With r2SCAN+rVV10, we obtain for the (011) face of Mn3FeGe2 (Ibam) a γ_surf of 1.47 J/m^2.